compound, symmetry, system, theory, remark, result
Heusler Pd2TiIn, -, -, r²SCAN, -, plasma energy 3.96 eV; root-mean-square Fermi velocity 3.40 ×10⁵ m/s; ρλ 11.4 ×10⁻¹⁶ Ω m²
SrIn2Se4, Fddd, "Sr on In's site, site 32h at 0.09 0.0 0.95, in the growth that favours it most", r²SCAN+rVV10 with HSE06 band edges, further charges may be stable, midgap formation energy 1.35 eV
Ta2N(0001) [P-31m] on top of MoS2(0001) [R3m], -, -, r²SCAN+rVV10, this method failed a lab check: work of separation, W_sep 3.11 J/m²
NaLiFe2Si4O12, "C2, No. 5", -, r²SCAN+U, -, average atomic basin volume of sodium from Bader analysis 7.7 Å³; average atomic basin volume of lithium from Bader analysis 3.6 Å³; average atomic basin volume of iron from Bader analysis 7.6 Å³; average atomic basin volume of silicon from Bader analysis 2.7 Å³; average atomic basin volume of oxygen from Bader analysis 14.6 Å³
Nb3Cr3C (niobium chromium carbide), "Fd-3m, No. 227", "j: 0.35, double counting: fixed, bands: pbesol, kelvin: 600", PBEsol+DMFT at 600 K with J = 0.35 eV and a fixed double counting, -, magnetic-ion share of the DMFT DOS at the gap edge where that share is smaller (0 if gapless or if a wide band sets the gap) 0.00 %
C12H18S6, "R-3, No. 148", -, r²SCAN+rVV10 shifted to the HSE06 gap, -, long-wavelength refractive index 1.91; high-frequency dielectric constant ε∞ 3.63; refractive index at 589 nm 1.96; zero-frequency electronic birefringence Δn(0) 0.085; birefringence at a wavelength of 589 nm 0.109; Abbe number Vd 22
Sr-Ag-Al compound SrAg2Al3, "P6/mmm, No. 191", "(10-11) facet, outermost layer a half-occupied layer of Ag, subsurface Al", r²SCAN, -, work function φ 4.2 eV
Mn-Mo-Ga compound Mn2MoGa, "P4/mmm, No. 123", -, r²SCAN, -, ρλ figure of merit along the worst transport axis 14.7 ×10⁻¹⁶ Ω m²; current spin polarisation P 19 %